When vanadium zinc aluminum carbide (V4ZnAlC2) [P-6m2, #187] is calculated with PBEsol, the cell volume (8 atoms) is 93.40 Å³ and the volume per atom is 11.67 Å³.
When UO2 [Fm-3m] is calculated with rVV10, the unit-cell volume (Z = 4) is 164.9 Å³.
When BiSbI6 [R3, #146] is calculated with PBE+D3(BJ), the conventional cell volume (hexagonal axes) is 990.2 Å³ and the number of atoms in the cell is 24.
When iron distannide (FeSn2) [Fddd, #70] is calculated with HSE06, the unit cell volume (48 atoms) is 974.2 Å³ and the volume per atom is 20.30 Å³.
We ran TM on Sc2PdAuGa4 [Amm2] and found that its volume of the conventional unit cell is 270.0 Å³ and its number of atoms in the cell is 16.
We ran PBEsol+D3(BJ) on C5H9NO3S [P1, #1] and found that its conventional cell volume (Z = 1) is 161.1 Å³.
We ran r2SCAN+rVV10 on Rb2ThCl8 [C2/m] and found that its conventional cell volume is 735.2 Å³ and its number of formula units Z is 2.
We ran LDA on Nb4AlSnC2 [P-6m2] and found that its unit cell volume is 118.7 Å³ and its number of atoms in the cell is 8.
When calcium gallium germanide (Ca5GaGe2) [I4/mcm, #140] is calculated with r2SCAN, the unit cell volume is 900.2 Å³ and the number of formula units Z is 4.
We ran r2SCAN on cesium silver iodide (Cs4AgI3) [Im-3m, #229] and found that its cell volume (16 atoms) is 770.1 Å³.
When Re2SSeTe2 [P3m1, #156] is calculated with LDA, the conventional cell volume is 121.8 Å³, the number of formula units Z is 1 and the volume per atom is 20.30 Å³.
When TaSi2P4 [R3m, #160] is calculated with r2SCAN, the cell volume (hexagonal axes) is 416.2 Å³ and the number of formula units Z is 3.
We ran r2SCAN on the V-Pd-Cu compound V3PdCu [I4mm, #107] and found that its cell volume V is 132.2 Å³, its number of formula units Z is 2 and its volume per atom is 13.22 Å³.
When the Ag-Sn compound AgSn2 [C2/m, #12] is calculated with PET-MAD-S 1.6 (machine-learned potential), the unit-cell volume (Z = 4) is 281.4 Å³.
We ran SCAN on yttrium orthoaluminate (YAlO3) [R32, #155] and found that its unit cell volume (hexagonal axes, 30 atoms) is 339.2 Å³.
When YPo [Fm-3m, #225] is calculated with r2SCAN, the volume of the conventional unit cell is 254.3 Å³ and the number of atoms in the cell is 8.
When Ti3O3N2 [Cmcm, #63] is calculated with HSE06+D3, the conventional cell volume is 353.6 Å³ and the number of formula units Z is 4.
When the Pt-Cu-Li compound Pt2CuLi [Pmmm, #47] is calculated with MACE-MPA-0 (machine-learned potential), the volume of the unit cell is 54.87 Å³, the number of formula units Z is 1 and the volume per atom is 13.72 Å³.
When the Sc-Os compound ScOs2 [P63/mmc, #194] is calculated with PET-OMAD-S (machine-learned potential), the unit-cell volume is 195.0 Å³ and the number of atoms in the cell is 12.
When lead tin telluride (PbSn2Te3) [P-3m1, #164] is calculated with HSEsol, the conventional cell volume is 190.4 Å³ and the number of formula units Z is 1.
We ran r2SCAN on zinc iodate (Zn(IO3)2) [P21, #4] and found that its cell volume V (Z = 2) is 267.7 Å³ and its volume per atom is 14.87 Å³.
When In2Al2N3As [C2] is calculated with WC, the volume of the unit cell (Z = 2) is 246.8 Å³ and the volume per atom is 15.43 Å³.
We ran SevenNet-0 (machine-learned potential) on triclinic magnesium pyrovanadate and found that its cell volume (22 atoms) is 278.7 Å³.
We ran r2SCAN on ThCo2Ga3 [P6/mmm] and found that its unit cell volume (6 atoms) is 96.06 Å³ and its volume per atom is 16.01 Å³.
We ran r2SCAN on Ti2Rh3Zn2 [C2/m] and found that its unit-cell volume (Z = 2) is 202.3 Å³.
We ran SevenNet-l3i5 (machine-learned potential) on CoSb2-type rhodium diphosphide and found that its unit cell volume is 183.9 Å³ and its number of formula units Z is 4.
When Ni2In-type CoMnSi is calculated with PBE, the volume of the unit cell (Z = 2) is 68.46 Å³.
We ran HISS on the Cu-Al compound Cu2Al3 [P-3m1, #164] and found that its conventional cell volume is 73.18 Å³, its number of atoms in the cell is 5 and its volume per atom is 14.64 Å³.
When BaY2Se4O12 [P-1, #2] is calculated with r2SCANh, the unit cell volume is 331.9 Å³ and the number of atoms in the cell is 19.
We ran r2SCAN+rVV10 on Fr2TlBr5 [P4/mmm] and found that its volume of the unit cell is 333.0 Å³ and its number of atoms in the cell is 8.
When ThRh3 [Pm-3m] is calculated with LDA, the unit cell volume is 65.91 Å³ and the number of atoms in the cell is 4.
When HgIn2S4 [Fd-3m] is calculated with LDA, the volume of the unit cell (56 atoms) is 1250 Å³.